{"formula": "C10H12Br2CuN4O2", "sg": "P-1", "xc": "r2SCAN+D3(BJ)-ATM", "unit-cell volume (Z = 1) [Å³]": 331.0}
{"formula": "WNi3Zn2", "sg": "P4/mmm", "xc": "r2SCAN+rVV10", "unit cell volume (6 atoms) [Å³]": 71.66}
{"formula": "Pd4S", "sg": "P-421c", "xc": "r2SCAN", "conventional cell volume [Å³]": 149.0, "number of formula units Z": 2}
{"formula": "PtCuTe2Cl", "sg": "P3m1", "xc": "r2SCAN+rVV10", "unit cell volume (5 atoms) [Å³]": 120.9}